Computed values

Crystal  Space group  Functional  Longest N–X distance (X = first-shell neighbor) [Å]
BN  Fmm2  rev-vdW-DF2  1.450